Crystal & Symmetry & Theory & Calculated smallest direct gap [eV] \\
\hline
Ba3WO6 (tribarium tungstate) & Fm-3m, no. 225 & DFT-HSE06 & 4.143 \\